Simulation summary

* LaCuW2O8 (P-1, triclinic): r²SCAN with spin–orbit coupling (remark: The undoped crystal's own electrons and holes change the coefficient by 10 μV/K or more up to 10¹⁸ per cm³ at 900 K, and the second set's often at heavier doping and lower temperature too. Those values hang on the gap, and on giving electrons and holes the same relaxation time. r2SCAN usually makes a gap too narrow. HSE06 gives these bands a gap of 2.63 eV) undoped conductivity over relaxation time (best conducting, 900 K) 0.0010 ×10¹⁸ per Ω m s, undoped conductivity over relaxation time (second, 900 K) 0.00060 ×10¹⁸ per Ω m s, undoped conductivity over relaxation time (third, 900 K) 0.00047 ×10¹⁸ per Ω m s
* U2Tc (Fmmm, orthorhombic): r²SCAN+rVV10 density 17.46 g/cm³, energy above competing phases -39 meV/atom, cohesive energy 6.32 eV/atom, states at Fermi level 1.39 per eV per atom
* Sr2GdRuO6 (C2/m), 99Ru Mössbauer spectrum: DFT (r2SCAN) isomer shift against Ru metal (Ru) 0.08 mm/s, quadrupole coupling (Ru) 0.06 mm/s, field gradient Vzz (Ru) 0.75 ×10²¹ V/m², field gradient's asymmetry (Ru) 0.43
* Sr2SmNbO6 (P21/c), at 300 K: DFT (r2SCAN) frequency below which heat is carried (50%) 60 cm-1, frequency below which heat is carried (90%) 193 cm-1
* Ca3Ag2Ge4 (C2/m, monoclinic): DFT (r2SCAN) mean Bader charge (Ca) 1.39 e, mean Bader charge (Ag) -0.45 e, mean Bader charge (Ge) -0.82 e
* Zr3N (R-3c): DFT (r2SCAN) density 6.55 g/cm³, energy above competing phases 13 meV/atom, cohesive energy 6.49 eV/atom, states at Fermi level 0.78 per eV per atom
* KDyP4O12 (C2/c): DFT (r2SCAN) mean electron effective mass 0.52 m_e
* HfCoGe2 (P4/nmm), (100) surface, 11.3 Å film: r²SCAN+rVV10 theoretical band gap 0.00 eV